| formula | symmetry | functional | result |
|---|---|---|---|
| SnPbSeTe | Pm, monoclinic | rev-vdW-DF2 | cell volume V 250.7 Å³; number of formula units Z 2; volume per atom 31.34 Å³ |
| Al3In5O12 | Imm2 | SevenNet-0 (machine-learned potential) | volume of the unit cell (40 atoms) 485.3 Å³; volume per atom 12.13 Å³ |
| LaAu11Al | C2/m, monoclinic | r2SCAN meta-GGA | conventional cell volume (Z = 2) 494.0 Å³ |
| Ca2Pt2Zn | Immm, orthorhombic | r2SCAN+SOC | cell volume (Z = 2) 207.8 Å³; volume per atom 20.78 Å³ |
| ZrTiN2Cl2 | Pmm2, orthorhombic | r2SCAN+rVV10 | unit cell volume 108.8 Å³; number of formula units Z 1; volume per atom 18.13 Å³ |
| PbBrCl3 | C2/m, monoclinic | r2SCAN meta-GGA | cell volume V 600.8 Å³; number of atoms in the cell 20 |
| ThVO4 | Cmc21 | HSE06 hybrid DFT | unit cell volume 286.3 Å³; number of formula units Z 4 |
| CsMgAs | P4/nmm, tetragonal | r2SCAN meta-GGA | unit cell volume (6 atoms) 186.6 Å³ |
| Fe3As | P63/mmc, hexagonal | r2SCAN meta-GGA | cell volume 100.9 Å³; number of formula units Z 2 |
| Ca3MgGa3 | Cmcm | r2SCAN meta-GGA | unit cell volume (Z = 4) 717.1 Å³; volume per atom 25.61 Å³ |
| Er4EuFe2B7 | Cmmm, orthorhombic | PBE+U | conventional cell volume (28 atoms) 432.9 Å³; volume per atom 15.46 Å³ |
| Sc2NbWCN3 | P3m1, trigonal | r2SCAN meta-GGA | volume of the conventional unit cell (Z = 1) 85.76 Å³ |
| C15 HfCo2 | - | PET-OMat (a learned potential that was trained on PBE), at its own relaxed structure and not DFT's | volume of the unit cell 323.0 Å³; number of atoms in the cell 24 |
| ordered Si0.5Sn0.5 | Fmmm, orthorhombic | PET-MAD-S 1.6 (machine-learned potential) | unit cell volume 457.1 Å³; number of atoms in the cell 16; volume per atom 28.57 Å³ |
| MgZnTe2 | Cm | GGA-PBE | volume of the conventional unit cell 511.4 Å³; number of atoms in the cell 16; volume per atom 31.96 Å³ |
| Cs3GaICl5 | F-43m | GGA-PBE | volume of the conventional unit cell (80 atoms) 3230 Å³; volume per atom 40.37 Å³ |
| delta1-MoN | - | PET-MAD-S 1.6 (machine-learned potential) | unit cell volume 20.19 Å³; number of atoms in the cell 2; volume per atom 10.10 Å³ |
| Li2SO3 | Cc | MACE-MPA-0 (machine-learned potential) | volume of the conventional unit cell 269.7 Å³; number of atoms in the cell 24 |
| Fe4AuGeC2 | P-6m2, hexagonal | r2SCAN meta-GGA | conventional cell volume 88.39 Å³; number of formula units Z 1; volume per atom 11.05 Å³ |
| SbN3 | R3, rhombohedral | r2SCAN meta-GGA | conventional cell volume (hexagonal axes) 153.6 Å³; number of atoms in the cell 12 |
| MgCdZn2Se2S2 | Cm, monoclinic | HISS+SOC | unit-cell volume 371.8 Å³; number of formula units Z 2 |
| half-Heusler LiZnP | - | GGA-PBEsol | cell volume (12 atoms) 182.4 Å³ |
| TiNb2CoCu6 | P4mm, tetragonal | r2SCAN meta-GGA | unit cell volume 131.8 Å³; number of atoms in the cell 10; volume per atom 13.18 Å³ |
| Y2AuZn | P4/mmm, tetragonal | HSE06 hybrid DFT | unit cell volume 92.31 Å³; number of formula units Z 1; volume per atom 23.08 Å³ |
| NaAlS2 | P41212, tetragonal | r2SCAN meta-GGA | cell volume (16 atoms) 355.5 Å³; volume per atom 22.22 Å³ |
| Rb2Pu2HfSe6 | C2/m, monoclinic | r2SCAN+rVV10 | unit-cell volume (Z = 2) 709.7 Å³; volume per atom 32.26 Å³ |
| Lu2InBiO6 | R3, rhombohedral | GGA-PBEsol | unit cell volume (hexagonal axes, 30 atoms) 419.7 Å³ |
| Eu(NH3)2Cl2 | C2/m | r2SCAN+rVV10 | volume of the unit cell (Z = 2) 329.8 Å³ |
| TiCr2Ir3 | P4/mmm, tetragonal | r2SCAN meta-GGA | cell volume V (Z = 2) 169.4 Å³ |
| AgInTe2 | P-4m2, tetragonal | mBEEF | volume of the conventional unit cell (4 atoms) 135.5 Å³; volume per atom 33.87 Å³ |
| CuAlSn2O6 | R3, rhombohedral | GGA-PBEsol | cell volume (hexagonal axes, 30 atoms) 327.4 Å³ |
| MgAl2SbSe4 | P-3m1 | r2SCAN+rVV10 | unit cell volume (16 atoms) 407.8 Å³; volume per atom 25.49 Å³ |